Calculated properties

Crystal & Symmetry & Theory & Remark & Result \\
\hline
Tm$_2$Te$_5$ & Cmcm & r2SCAN+rVV10 & 4f levels left out & distance to the convex hull 28 meV per atom; D(E$_F$) 0.16 per eV per atom; unrenormalized Sommerfeld coefficient γ$_0$ 2.59 mJ/(mol K²); density ρ 8.06 g/cm³; ΔE$_f$ with SOC -1.127 eV per atom \\
Zr2FeIr & P4/mmm & r2SCAN meta-GGA & - & distance to the convex hull 95 meV per atom; energy of cohesion 6.31 eV per atom; D(E$_F$) 0.53 per eV per atom; unrenormalized Sommerfeld coefficient γ$_0$ 5.00 mJ/(mol K²); density ρ 10.43 g/cm³; ΔE$_f$ with SOC -0.509 eV per atom \\
Zr$_3$Se$_4$ & P6$_3$/m & r2SCAN+rVV10 & - & distance to the convex hull 41 meV per atom; energy of cohesion 5.67 eV per atom; D(E$_F$) 0.22 per eV per atom; unrenormalized Sommerfeld coefficient γ$_0$ 3.64 mJ/(mol K²); density ρ 5.57 g/cm³ \\
Sr$_2$MnRh$_3$Sb$_4$ & P$\bar{4}$m2 & r2SCAN meta-GGA & - & distance to the convex hull 54 meV per atom; energy of cohesion 4.06 eV per atom; D(E$_F$) 0.52 per eV per atom; unrenormalized Sommerfeld coefficient γ$_0$ 12.2 mJ/(mol K²); density ρ 7.50 g/cm³; ΔE$_f$ with SOC -0.727 eV per atom \\
Nb3Rh2Ir3 & Immm & r2SCAN meta-GGA & - & distance to the convex hull 62 meV per atom; energy of cohesion 6.98 eV per atom; D(E$_F$) 0.74 per eV per atom; unrenormalized Sommerfeld coefficient γ$_0$ 14.00 mJ/(mol K²); density ρ 14.38 g/cm³; ΔE$_f$ with SOC -0.538 eV per atom \\
Pd$_6$Cu$_2$Au & Fmmm & r2SCAN meta-GGA & - & distance to the convex hull 14 meV per atom; energy of cohesion 4.04 eV per atom; D(E$_F$) 0.92 per eV per atom; unrenormalized Sommerfeld coefficient γ$_0$ 19.53 mJ/(mol K²); density ρ 12.24 g/cm³; ΔE$_f$ with SOC -0.070 eV per atom \\
Mg4Pt2InAl & P-6m2 & r2SCAN meta-GGA & - & distance to the convex hull 34 meV per atom; energy of cohesion 3.69 eV per atom; D(E$_F$) 0.30 per eV per atom; unrenormalized Sommerfeld coefficient γ$_0$ 5.60 mJ/(mol K²); density ρ 6.98 g/cm³; ΔE$_f$ with SOC -0.652 eV per atom \\
H2ICl2 & C2/c & r2SCAN+rVV10 & - & distance to the convex hull 43 meV per atom; energy of cohesion 2.21 eV per atom; D(E$_F$) 0.07 per eV per atom; unrenormalized Sommerfeld coefficient γ$_0$ 0.85 mJ/(mol K²); density ρ 2.55 g/cm³; ΔE$_f$ with SOC -0.463 eV per atom \\
ZrNiPt$_2$ & I4/mmm & r2SCAN meta-GGA & - & distance to the convex hull 63 meV per atom; energy of cohesion 6.30 eV per atom; D(E$_F$) 0.45 per eV per atom; unrenormalized Sommerfeld coefficient γ$_0$ 4.20 mJ/(mol K²); density ρ 14.61 g/cm³; ΔE$_f$ with SOC -0.857 eV per atom \\
Ca$_4$In$_2$Ga & R$\bar{3}$m & r2SCAN meta-GGA & - & distance to the convex hull 93 meV per atom; energy of cohesion 2.71 eV per atom; D(E$_F$) 0.62 per eV per atom; unrenormalized Sommerfeld coefficient γ$_0$ 10.22 mJ/(mol K²); density ρ 3.53 g/cm³ \\
Nb$_2$Pd$_8$As & Immm & r2SCAN meta-GGA & - & distance to the convex hull 87 meV per atom; energy of cohesion 4.76 eV per atom; D(E$_F$) 0.47 per eV per atom; unrenormalized Sommerfeld coefficient γ$_0$ 12.2 mJ/(mol K²); density ρ 10.61 g/cm³ \\
BaPt$_2$GaGe & P4/nmm & r2SCAN meta-GGA & - & distance to the convex hull 61 meV per atom; energy of cohesion 4.86 eV per atom; D(E$_F$) 0.62 per eV per atom; unrenormalized Sommerfeld coefficient γ$_0$ 7.30 mJ/(mol K²); density ρ 10.57 g/cm³; ΔE$_f$ with SOC -0.810 eV per atom \\
Sc$_2$MgZr$_2$ & P$\bar{3}$m1 & r2SCAN meta-GGA & - & distance to the convex hull 45 meV per atom; energy of cohesion 4.21 eV per atom; D(E$_F$) 0.74 per eV per atom; unrenormalized Sommerfeld coefficient γ$_0$ 8.70 mJ/(mol K²); density ρ 4.10 g/cm³ \\
Mg$_5$NiPt$_6$ & Immm & r2SCAN meta-GGA & - & distance to the convex hull 22 meV per atom; energy of cohesion 4.71 eV per atom; D(E$_F$) 0.34 per eV per atom; unrenormalized Sommerfeld coefficient γ$_0$ 9.6 mJ/(mol K²); density ρ 12.45 g/cm³; ΔE$_f$ with SOC -0.732 eV per atom \\
CoNi4Zn & P4/mmm & r2SCAN meta-GGA & - & distance to the convex hull 38 meV per atom; energy of cohesion 4.19 eV per atom; D(E$_F$) 0.77 per eV per atom; unrenormalized Sommerfeld coefficient γ$_0$ 10.86 mJ/(mol K²); density ρ 9.14 g/cm³ \\
Zr10GeBi6 & P-31m & r2SCAN meta-GGA & - & distance to the convex hull 0.0 meV per atom; energy of cohesion 4.93 eV per atom; D(E$_F$) 0.58 per eV per atom; unrenormalized Sommerfeld coefficient γ$_0$ 23.1 mJ/(mol K²); density ρ 9.50 g/cm³; ΔE$_f$ with SOC -0.519 eV per atom \\
NaMnTiS4 & P2/m & r2SCAN meta-GGA & - & distance to the convex hull 19 meV per atom; energy of cohesion 4.25 eV per atom; D(E$_F$) 0.18 per eV per atom; unrenormalized Sommerfeld coefficient γ$_0$ 3.01 mJ/(mol K²); density ρ 2.90 g/cm³ \\
Ba$_3$Ag$_8$ & Immm & r2SCAN meta-GGA & - & distance to the convex hull 22 meV per atom; energy of cohesion 2.86 eV per atom; D(E$_F$) 0.39 per eV per atom; unrenormalized Sommerfeld coefficient γ$_0$ 10.0 mJ/(mol K²); density ρ 6.94 g/cm³ \\
TiIr$_5$Ga$_4$ & P4/mmm & r2SCAN meta-GGA & - & distance to the convex hull 94 meV per atom; energy of cohesion 5.70 eV per atom; D(E$_F$) 0.44 per eV per atom; unrenormalized Sommerfeld coefficient γ$_0$ 10.4 mJ/(mol K²); density ρ 15.15 g/cm³; ΔE$_f$ with SOC -0.514 eV per atom \\
Mg$_{2}$ScLa & P4/mmm, #123 & r2SCAN meta-GGA & - & distance to the convex hull 54 meV per atom; energy of cohesion 2.90 eV per atom; D(E$_F$) 0.97 per eV per atom; unrenormalized Sommerfeld coefficient γ$_0$ 9.16 mJ/(mol K²); density ρ 3.54 g/cm³ \\
ScPd$_2$ZnGa$_2$ & P$\bar{3}$m1 & r2SCAN meta-GGA & - & distance to the convex hull 87 meV per atom; energy of cohesion 3.87 eV per atom; D(E$_F$) 0.45 per eV per atom; unrenormalized Sommerfeld coefficient γ$_0$ 6.42 mJ/(mol K²); density ρ 7.99 g/cm³ \\
Sr$_4$LaAg$_5$ & P4/mmm & r2SCAN meta-GGA & - & distance to the convex hull 47 meV per atom; energy of cohesion 2.78 eV per atom; D(E$_F$) 0.88 per eV per atom; unrenormalized Sommerfeld coefficient γ$_0$ 20.7 mJ/(mol K²); density ρ 5.84 g/cm³ \\
CaPtAuAl$_2$ & P4/nmm & r2SCAN meta-GGA & - & distance to the convex hull 38 meV per atom; energy of cohesion 4.57 eV per atom; D(E$_F$) 0.51 per eV per atom; unrenormalized Sommerfeld coefficient γ$_0$ 6.05 mJ/(mol K²); density ρ 8.29 g/cm³; ΔE$_f$ with SOC -0.902 eV per atom \\
MgCu$_4$Al$_3$ & P4/mmm & r2SCAN meta-GGA & - & distance to the convex hull 58 meV per atom; energy of cohesion 3.70 eV per atom; D(E$_F$) 0.22 per eV per atom; unrenormalized Sommerfeld coefficient γ$_0$ 4.08 mJ/(mol K²); density ρ 5.60 g/cm³ \\
Hf$_4$IrPd & P4/mcc & r2SCAN meta-GGA & - & distance to the convex hull 71 meV per atom; energy of cohesion 6.70 eV per atom; D(E$_F$) 0.95 per eV per atom; unrenormalized Sommerfeld coefficient γ$_0$ 13.50 mJ/(mol K²); density ρ 14.24 g/cm³; ΔE$_f$ with SOC -0.601 eV per atom \\
Gd6NiTe2 & P-62m & r2SCAN+rVV10 & - & distance to the convex hull 0.0 meV per atom; energy of cohesion 4.77 eV per atom; D(E$_F$) 0.65 per eV per atom; unrenormalized Sommerfeld coefficient γ$_0$ 13.86 mJ/(mol K²); density ρ 8.60 g/cm³; ΔE$_f$ with SOC -0.811 eV per atom \\
Mg$_{11}$Ni$_4$Ga$_9$ & Cmmm & r2SCAN meta-GGA & - & distance to the convex hull 92 meV per atom; energy of cohesion 2.81 eV per atom; D(E$_F$) 0.37 per eV per atom; unrenormalized Sommerfeld coefficient γ$_0$ 20.9 mJ/(mol K²); density ρ 4.57 g/cm³ \\
Hf$_2$RuAl$_3$ & R$\bar{3}$m & r2SCAN meta-GGA & - & distance to the convex hull 19 meV per atom; energy of cohesion 5.60 eV per atom; D(E$_F$) 0.74 per eV per atom; unrenormalized Sommerfeld coefficient γ$_0$ 10.44 mJ/(mol K²); density ρ 8.95 g/cm³; ΔE$_f$ with SOC -0.638 eV per atom \\
HfZr$_2$NbO & P4/mmm & r2SCAN meta-GGA & - & distance to the convex hull 93 meV per atom; energy of cohesion 6.51 eV per atom; D(E$_F$) 0.55 per eV per atom; unrenormalized Sommerfeld coefficient γ$_0$ 6.50 mJ/(mol K²); density ρ 8.72 g/cm³; ΔE$_f$ with SOC -1.110 eV per atom \\
Sr$_2$Ag$_3$ZnSn$_4$ & P$\bar{4}$m2 & r2SCAN meta-GGA & - & distance to the convex hull 8 meV per atom; energy of cohesion 3.05 eV per atom; D(E$_F$) 0.34 per eV per atom; unrenormalized Sommerfeld coefficient γ$_0$ 8.1 mJ/(mol K²); density ρ 6.86 g/cm³; ΔE$_f$ with SOC -0.378 eV per atom \\
Ca$_2$RhGa$_{12}$ & P4/mmm & r2SCAN meta-GGA & - & distance to the convex hull 15 meV per atom; energy of cohesion 3.30 eV per atom; D(E$_F$) 0.29 per eV per atom; unrenormalized Sommerfeld coefficient γ$_0$ 10.3 mJ/(mol K²); density ρ 5.91 g/cm³ \\
Zr$_2$Pd$_9$Au & P4/mmm & r2SCAN meta-GGA & - & distance to the convex hull 0.0 meV per atom; energy of cohesion 4.93 eV per atom; D(E$_F$) 0.29 per eV per atom; unrenormalized Sommerfeld coefficient γ$_0$ 8.2 mJ/(mol K²); density ρ 11.64 g/cm³; ΔE$_f$ with SOC -0.624 eV per atom \\